Task: estimate the r2SCAN+rVV10 result for La3YS6 in R-3.
Answer: κL along a at room temperature (BTE, r2SCAN) 3.94 W/(m K), r2SCAN lattice thermal conductivity κL in the b direction at room temperature from the phonon Boltzmann equation 3.94 W/(m K), κL,c(300 K) from DFT (r2SCAN) + phonon BTE 3.11 W/(m K), MFP below which phonons contribute 50% of κ_lat at room temperature (r²SCAN, BTE) 75.1 nm, r2SCAN-BTE orientationally averaged lattice thermal conductivity at room temperature in the isotopically pure limit 3.67 W/(m K) and τ_4ph⁻¹/τ_tot⁻¹ for heat-carrying modes (r2SCAN-BTE, T = 300 K) 5.4 %